formula, symmetry, system, method, remark, "PL FWHM (300 K, electron capture, initial charge 0) [eV]"
beta-Si3N4, P63/m, In on Si's site, hybrid DFT (HSE06), further charges may be stable, 0.67